Computed values

formula; space group; method; result
FeCs₄O₃; P-1; r²SCAN+U+rVV10; "phonon entropy Sph(50 K) 66.4 J/(mol K); phonon entropy Sph(100 K) 147.2 J/(mol K); phonon entropy Sph(200 K) 255.2 J/(mol K); phonon entropy Sph(298 K) 326.4 J/(mol K); phonon entropy Sph(600 K) 459.2 J/(mol K); phonon entropy Sph(1000 K) 560.0 J/(mol K)"
FePuH₅; Immm; r²SCAN; "energy above hull (E_hull) 65 meV/atom; cohesive energy 3.07 eV per atom; density of states at the Fermi energy 0.44 per eV per atom; unrenormalised electronic heat capacity coefficient 7.35 mJ/(mol K²); density 9.08 g/cm3; formation enthalpy with spin-orbit coupling -0.273 eV per atom"
CaMg2Se3; Immm; r²SCAN; "heat capacity at constant volume (50 K) 45.0 J/(mol K); heat capacity at constant volume (100 K) 99.0 J/(mol K); heat capacity at constant volume (200 K) 133.2 J/(mol K); heat capacity at constant volume (298 K) 141.6 J/(mol K); heat capacity at constant volume (600 K) 147.6 J/(mol K); heat capacity at constant volume (1000 K) 148.8 J/(mol K)"
AlZr₂Ag; P4/mmm; PBEsol; "lowest optical phonon frequency at Γ (imaginary shown as negative) 114.5 1/cm; average linear thermal expansion coefficient at 300 K 10.29 ppm/°C; thermodynamic Grüneisen parameter γth at 300 K 1.653; molar heat capacity at constant pressure and 300 K 97.44 J/(mol K); entropy S at T = 298.15 K 136.52 J/(mol K)"
Np₃PaRb₄Te₈; R-3m; r²SCAN+rVV10; "energy above hull (E_hull) 9 meV/atom; cohesive energy 4.16 eV per atom; density of states at the Fermi energy 0.24 per eV per atom; unrenormalised electronic heat capacity coefficient 9.0 mJ/(mol K²); density 6.24 g/cm3; formation enthalpy with spin-orbit coupling -1.308 eV per atom"
CaMg5Pd6; P2/m; r²SCAN; "energy above hull (E_hull) 35 meV/atom; cohesive energy 3.61 eV per atom; density of states at the Fermi energy 0.33 per eV per atom; unrenormalised electronic heat capacity coefficient 9.5 mJ/(mol K²); density 6.66 g/cm3"
La3NS3; Pnma; r²SCAN; "phonon entropy Sph(50 K) 23.8 J/(mol K); phonon entropy Sph(100 K) 74.9 J/(mol K); phonon entropy Sph(200 K) 161.7 J/(mol K); phonon entropy Sph(298 K) 222.6 J/(mol K); phonon entropy Sph(600 K) 338.8 J/(mol K); phonon entropy Sph(1000 K) 427.0 J/(mol K)"
Ni₂La₃N₃Sb₂; I4/mmm; PBEsol+DMFT; electronic specific heat coefficient 5.51 mJ/(mol K²)
C14 Laves phase CaLi₂; -; r²SCAN; "energy above hull (E_hull) 0.0 meV/atom; cohesive energy 1.77 eV per atom; density of states at the Fermi energy 0.65 per eV per atom; unrenormalised electronic heat capacity coefficient 4.56 mJ/(mol K²); density 1.05 g/cm3"
Sn₂AlBa₈; C2/m; r²SCAN; "energy above hull (E_hull) 41 meV/atom; cohesive energy 2.83 eV per atom; density of states at the Fermi energy 0.29 per eV per atom; unrenormalised electronic heat capacity coefficient 7.6 mJ/(mol K²); density 4.43 g/cm3"
NiPt₅Ge₃; Amm2; PBEsol+DMFT; electronic specific heat coefficient 5.553 mJ/(mol K²)
Ga₃TcMg₂; R-3m; r²SCAN; "energy above hull (E_hull) 19 meV/atom; cohesive energy 3.31 eV per atom; density of states at the Fermi energy 0.33 per eV per atom; unrenormalised electronic heat capacity coefficient 4.68 mJ/(mol K²); density 5.88 g/cm3"